Calculated properties

Calculations on Ag5Zn4 intermetallic in I4/mmm with r2SCAN meta-GGA yield a formation energy relative to the convex hull of 26 meV atom⁻¹, an atomisation energy per atom of 2.27 eV atom⁻¹, a N(EF) of 0.24 per eV per atom, a band-structure Sommerfeld coefficient γ_band of 5.04 mJ/(mol K²) and a mass per unit volume of 9.36 g/cc.

With r2SCAN+U+rVV10, we obtain for thallium nickel bromide (Tl2NiBr6) in Fm-3m a formation energy relative to the convex hull of 143 meV atom⁻¹, a N(EF) of 0.52 per eV per atom, a band-structure Sommerfeld coefficient γ_band of 11.07 mJ/(mol K²), a mass per unit volume of 6.29 g/cc and a heat of formation with spin-orbit effects included of -0.518 eV atom⁻¹.

With r2SCAN meta-GGA, we obtain for Tb3Au5Zn in Cmcm (remark: 4f levels left out) a formation energy relative to the convex hull of 4 meV atom⁻¹, a N(EF) of 0.64 per eV per atom, a band-structure Sommerfeld coefficient γ_band of 13.50 mJ/(mol K²), a mass per unit volume of 13.64 g/cc and a heat of formation with spin-orbit effects included of -0.884 eV atom⁻¹.

With r2SCAN meta-GGA, we obtain for Y3Pd3Ga8 intermetallic in C2/m a formation energy relative to the convex hull of 32 meV atom⁻¹, an atomisation energy per atom of 4.13 eV atom⁻¹, a N(EF) of 0.32 per eV per atom, a band-structure Sommerfeld coefficient γ_band of 10.5 mJ/(mol K²) and a mass per unit volume of 7.50 g/cc.

Calculations on Ti2NiCu in Pmm2 with r2SCAN meta-GGA yield a formation energy relative to the convex hull of 50 meV atom⁻¹, an atomisation energy per atom of 4.70 eV atom⁻¹, a N(EF) of 0.54 per eV per atom, a band-structure Sommerfeld coefficient γ_band of 5.04 mJ/(mol K²) and a mass per unit volume of 6.62 g/cc.

With PBEsol+DMFT, we obtain for V4CN3 in Cmm2 a Sommerfeld coefficient γ of 17.152 mJ/(mol K²).

With r2SCAN meta-GGA, we obtain for Y2Au2In intermetallic in P4/mbm a formation energy relative to the convex hull of 0.0 meV atom⁻¹, an atomisation energy per atom of 4.41 eV atom⁻¹, a N(EF) of 0.63 per eV per atom, a band-structure Sommerfeld coefficient γ_band of 7.45 mJ/(mol K²), a mass per unit volume of 9.74 g/cc and a heat of formation with spin-orbit effects included of -0.939 eV atom⁻¹.

Calculations on V4Mo3Pd in P4/mmm with r2SCAN meta-GGA yield a formation energy relative to the convex hull of 38 meV atom⁻¹, an atomisation energy per atom of 5.09 eV atom⁻¹, a N(EF) of 0.70 per eV per atom, a band-structure Sommerfeld coefficient γ_band of 13.20 mJ/(mol K²) and a mass per unit volume of 8.72 g/cc.

With PBEsol+DMFT, we obtain for VZnGa in P63/mmc (at 1.5 GPa) a Sommerfeld coefficient γ of 28.035 mJ/(mol K²).

Calculations on Be2SnSiAs4 in I-4 with r2SCAN meta-GGA yield a phonon entropy at 50 K of 18.4 J/(mol K), a phonon entropy at 100 K of 61.6 J/(mol K), a phonon entropy at 200 K of 142.4 J/(mol K), a phonon entropy at 298 K of 204.8 J/(mol K), a phonon entropy at 600 K of 332.0 J/(mol K) and a phonon entropy at 1000 K of 431.2 J/(mol K).

Calculations on Y4SbTe3 in Cmmm with r2SCAN+rVV10 yield a formation energy relative to the convex hull of 10 meV atom⁻¹, an atomisation energy per atom of 5.00 eV atom⁻¹, a N(EF) of 0.48 per eV per atom, a band-structure Sommerfeld coefficient γ_band of 9.12 mJ/(mol K²), a mass per unit volume of 6.13 g/cc and a heat of formation with spin-orbit effects included of -1.536 eV atom⁻¹.

With r2SCAN meta-GGA, we obtain for Zr6Cu7Zn16 in Fm-3m a formation energy relative to the convex hull of 0.0 meV atom⁻¹, an atomisation energy per atom of 3.21 eV atom⁻¹, a N(EF) of 0.43 per eV per atom, a band-structure Sommerfeld coefficient γ_band of 29.9 mJ/(mol K²) and a mass per unit volume of 7.85 g/cc.

Calculations on calcium nickel germanide (Ca3NiGe3) in C2/m with ab initio molecular dynamics (r2SCAN, at a learned potential's melting point) yield a melting enthalpy ΔHm from first-principles molecular dynamics of 144.2 kJ/mol, a relative volume change upon fusion of 10.1 %, a solid-phase volume Vs at the calculated Tm (AIMD) of 23.27 Å3/atom, an AIMD liquid density at the calculated melting point of 3.67 g/cc, a liquid-phase diffusion constant ⟨D⟩ averaged over all atoms at the computed melting point, from DFT-MD of 1.2 10⁻⁵ cm²/s and an electronic DOS at EF of the melt from ab initio molecular dynamics at the calculated melting temperature of 0.49 per eV and atom.

Calculations on Ta2VMo3 intermetallic in P4/mmm with r2SCAN meta-GGA yield a formation energy relative to the convex hull of 38 meV atom⁻¹, an atomisation energy per atom of 6.39 eV atom⁻¹, a N(EF) of 0.64 per eV per atom, a band-structure Sommerfeld coefficient γ_band of 9.06 mJ/(mol K²), a mass per unit volume of 12.2 g/cc and a heat of formation with spin-orbit effects included of -0.155 eV atom⁻¹.

Calculations on radium zirconium sulfide (Ra2ZrS4) in I4/mmm with r2SCAN+rVV10, harmonic yield an upper edge divided by lower edge of the lowest-frequency gap in the r2SCAN phonon spectrum (set to 1 without a gap) of 1, a r2SCAN zero-point vibrational energy of 29.0 meV atom⁻¹ and a phonon entropy at 298 K calculated with r2SCAN of 268.1 J/(mol K).

With r2SCAN meta-GGA, we obtain for K3NaMo2O8 in C2/c a heat capacity Cv at 50 K of 94 J/(mol K), a heat capacity Cv at 100 K of 174 J/(mol K), a heat capacity Cv at 200 K of 245 J/(mol K), a heat capacity Cv at 298 K of 279 J/(mol K), a heat capacity Cv at 600 K of 323 J/(mol K) and a heat capacity Cv at 1000 K of 339 J/(mol K).

With DFT (PBEsol), we obtain for CuPt-ordered In2AsSb in R3m a minimum optical phonon frequency ω_min at the Γ point (imaginary modes negative) of 35.55 cm⁻¹, a directionally averaged linear coefficient of thermal expansion (CTE) at 300 K of 5.788 10⁻⁶/K, a macroscopic Grüneisen parameter at 300 K of 0.655, a molar heat capacity at constant pressure and 300 K of 96.40 J/(mol K) and a 298.15 K entropy of 167.00 J/(mol K).

With PBEsol+DMFT, we obtain for cesium cobalt sulfide (CsCoS2) in Immm (-2.25% biaxial strain in the (100) plane) a Sommerfeld coefficient γ of 18.560 mJ/(mol K²).

Calculations on Sr2PtAg intermetallic in P21/m with r2SCAN meta-GGA yield a formation energy relative to the convex hull of 0.0 meV atom⁻¹, an atomisation energy per atom of 3.66 eV atom⁻¹, a N(EF) of 0.37 per eV per atom, a band-structure Sommerfeld coefficient γ_band of 3.48 mJ/(mol K²), a mass per unit volume of 6.96 g/cc and a heat of formation with spin-orbit effects included of -0.589 eV atom⁻¹.

With r2SCAN+rVV10, we obtain for sodium cerium tin iodide (Na2CeSnI8) in P2/m a formation energy relative to the convex hull of 73 meV atom⁻¹, an atomisation energy per atom of 2.93 eV atom⁻¹, a N(EF) of 0.72 per eV per atom, a band-structure Sommerfeld coefficient γ_band of 20.3 mJ/(mol K²), a mass per unit volume of 4.52 g/cc and a heat of formation with spin-orbit effects included of -1.111 eV atom⁻¹.

With r2SCAN meta-GGA, we obtain for Pd5CuSn2 intermetallic in Pbam a formation energy relative to the convex hull of 13 meV atom⁻¹, an atomisation energy per atom of 4.30 eV atom⁻¹, a N(EF) of 0.42 per eV per atom, a band-structure Sommerfeld coefficient γ_band of 8.00 mJ/(mol K²), a mass per unit volume of 11.02 g/cc and a heat of formation with spin-orbit effects included of -0.430 eV atom⁻¹.

With PBEsol+DMFT, we obtain for molybdenum silicide (MoSi) in Pnma a Sommerfeld coefficient γ of 1.254 mJ/(mol K²).

Calculations on rubidium platinum rhodium sulfide (Rb2Pt2RhS4) in Fmmm with r2SCAN+rVV10 yield a formation energy relative to the convex hull of 52 meV atom⁻¹, an atomisation energy per atom of 4.37 eV atom⁻¹, a N(EF) of 0.13 per eV per atom, a band-structure Sommerfeld coefficient γ_band of 2.70 mJ/(mol K²), a mass per unit volume of 6.06 g/cc and a heat of formation with spin-orbit effects included of -0.795 eV atom⁻¹.

Calculations on PdAuRe2N4 in Pmma with r2SCAN, harmonic, at constant volume yield a CV(298 K) from r2SCAN harmonic phonons of 140.0 J/(mol K).